formula & symmetry & system & functional & remark & Sommerfeld parameter γ [mJ/(mol K²)] \\
\hline
cubic intermetallic W$_5$Mo$_3$ & Im$\bar{3}$m & lattice parameters set to Ta$_5$Mo$_3$ values & PBEsol+DMFT & - & 10.424 \\
tetragonal intermetallic TaFe$_2$Pt & I$\bar{4}$m2 & - & PBEsol+DMFT & - & 39.192 \\
Rh2NiAl & Fm-3m & (110) surface, 6.2 Å film & PBEsol+DMFT & - & 30.592 \\
RuB & P-6m2 & - & PBEsol+DMFT & - & 1.384 \\
NiIr7 & Fm-3m & - & PBEsol+DMFT & - & 41.776 \\
Co2Fe & C2/c & +1.2% uniaxial strain along [010] & PBEsol+DMFT & - & 34.35 \\
rhombohedral intermetallic Co$_2$Al$_3$ & R$\bar{3}$m & - & PBEsol+DMFT & - & 17.980 \\
trigonal W$_2$V$_2$STe$_7$ & P3m1 & (0001) biaxial strain, ε = +2% & PBEsol+DMFT & - & 39.80 \\
orthorhombic intermetallic CoPt$_3$Ni$_2$V$_3$ & Imm2 & - & PBEsol+DMFT & - & 41.679 \\
tetragonal intermetallic InSc$_2$Ni & P4/mmm & - & PBEsol+DMFT & - & 6.304 \\
orthorhombic intermetallic W$_3$Nb & Cmcm & - & PBEsol+DMFT & - & 3.708 \\
hexagonal NiWSb$_2$ (nickel tungsten antimonide) & P6$_3$/mmc & - & PBEsol+DMFT & - & 4.096 \\
orthorhombic intermetallic Nb$_2$VRu$_6$Zn$_3$ & Immm & - & PBEsol+DMFT & - & 31.86 \\
rhombohedral intermetallic BaIr$_2$Ni & R$\bar{3}$m & - & PBEsol+DMFT & - & 0.892 \\
L12-ordered CoPt$_3$ & - & uniaxial strain ε = +1% along [001] & PBEsol+DMFT & - & 75.72 \\
trigonal intermetallic AuPd$_2$AgSn$_2$ & P3m1 & - & PBEsol+DMFT & - & 4.476 \\
monoclinic intermetallic WNiRh & C2/m & superlattice with a 2 + 2 repeat & PBEsol+DMFT & - & 5.499 \\
monoclinic PtV$_2$S$_6$ (platinum vanadium sulfide) & C2/m & at 3 GPa & PBEsol+DMFT & - & 4.716 \\
Sr3RuO6 & C2/m & -1.5% uniaxial strain along [100], other dimensions held & PBEsol+DMFT & - & 62.59 \\
rhombohedral Mo$_2$O$_3$ (molybdenum oxide) & R$\bar{3}$c & (10$\bar{1}$1) slab, 9.7 Å thick & PBEsol+DMFT & - & 8.430 \\
tetragonal BaV$_2$P$_2$ (barium vanadium phosphide) & I4/mmm & - & PBEsol+DMFT & - & 12.650 \\
monoclinic Ni$_2$BiSbAs$_2$ & P2$_1$ & - & PBEsol+DMFT & - & 5.160 \\
rhombohedral intermetallic Ni$_2$AuSn$_4$ & R$\bar{3}$m & (11$\bar{2}$0) biaxial strain, ε = +1.2% & PBEsol+DMFT & - & 7.238 \\
tetragonal intermetallic W$_2$MoPt & P4/mmm & - & PBEsol+DMFT & - & 7.748 \\
monoclinic LaTiO$_3$ (lanthanum titanium oxide) & C2/m & - & PBEsol+DMFT & - & 3.945 \\
orthorhombic FeNi$_7$B$_4$ (iron nickel boride) & Cmm2 & - & PBEsol+DMFT & - & 40.86 \\
trigonal intermetallic Ta$_2$W$_3$Mo$_4$ & P$\bar{3}$m1 & - & PBEsol+DMFT & - & 8.640 \\
Co4Pt5In & P4/mmm & - & PBEsol+DMFT & - & 206.7 \\
rhombohedral intermetallic Mn$_2$Fe$_2$Ni$_3$ & R3m & at 10 GPa & PBEsol+DMFT & - & 59.962 \\
orthorhombic intermetallic TaCo & Pmma & lattice parameters set to TaIr values & PBEsol+DMFT & - & 7.824 \\
hexagonal Lu$_3$NiAl$_3$Ge$_2$ (lutetium nickel aluminum germanide) & P$\bar{6}$2m & - & PBEsol+DMFT & - & 8.433 \\
cubic intermetallic Hf$_3$Ru & Pm$\bar{3}$n & - & PBEsol+DMFT & doubtful: differences from other cells or methods may come from unequal k-meshes, smearings or other settings & 10.824 \\